compound  symmetry  case  method  refractive index at 589 nm with excitons  experimental value
magnesium selenide  #129  -  HSE06+BSE  2.607  MgSe (rock salt, Fm-3m): refractive index 2.44 (at 589 nm)
Mg3ZnAl2P2N8  #1  -  HSE06+BSE  2.099  -
LiAlO2  Aem2  -  HSE06+BSE  1.758  LiAlO2 (phase not stated): refractive index 1.624 (at 589 nm, in the basal plane)
BaSr3O4  Pm-3m  -  HSE06+BSE  2.013  -
Mg3CaO4  Pmmm  -  HSE06+BSE  1.851  -
CdAlSiN3  #4  -3% biaxial strain in the (100) plane  HSE06+BSE  2.269  -
Li2MgBr4  #65  -  HSE06+BSE  2.027  -